DFT results

| compound | space group | theory | calculated band gap [eV] |
|---|---|---|---|
| SrPd2F6 | C2/m | hybrid DFT (HSE06) | 2.38 |